According to DFT-r2SCAN, Tb2Ni2Sn in P4/mbm has a cell volume V of 197.5 Å³ and a number of atoms in the cell of 10.

According to DFT-PBEsol, CoGe2 in Cmce has a cell volume V of 336.2 Å³ and a number of atoms in the cell of 24.

At the MACE-MPA-0 (machine-learned potential) level, monoclinic Ba1 Br2 H4 O2 in #12 (remark: doubtful: it relaxed to a cell whose proportions differ from the given one's by over 8%) shows a cell volume V of 428.4 Å³ and a number of atoms in the cell of 18.

At the DFT-r2SCAN level, hexagonal Au9 In13 Sr4 in #187 shows a cell volume V of 628.9 Å³ and a number of atoms in the cell of 26.

According to DFT (LDA), orthorhombic Si2 Zr1 in #63 has a cell volume V of 193.3 Å³ and a number of formula units Z of 4.

At the PET-OMat-S (machine-learned potential) level, monoclinic Ba4 Ca1 S2 Se3 in #8 shows a cell volume V of 676.8 Å³ and a number of formula units Z of 2.

According to DFT (LDA), hexagonal Au3 Ga2 Sr1 in #191 has a cell volume V (6 atoms) of 118.6 Å³.

According to DFT-PBE, orthorhombic Al1 In1 N2 in #33 has a cell volume V of 208.9 Å³, a number of formula units Z of 4 and a volume per atom of 13.05 Å³.